DFT-PBEsol predicts that CuAu-ordered GaAlN2 (space group P-4m2) (+1% biaxial strain in the (001) plane) has a B_0 of 188 GPa.

DFT-PBE gives V2Ir7 (space group Cmmm, no. 65) a B_0 of 322 GPa.

DFT-PBE gives BeZrF6 (space group Fm-3m) a B_0 of 99 GPa.

DFT-PBEsol gives ordered AlAs0.25P0.75 (space group P-4m2, no. 115) a B_0 of 83 GPa.